First-principles data

According to r2SCAN meta-GGA, Au2 Ca3 Pb3 (P6̄2m) has a volume per atom of 26.6 Å3/atom.
At the PBEsol+D3(BJ) level, La2Al2Se (C2/m) shows a theoretical Eg of 0.00 eV.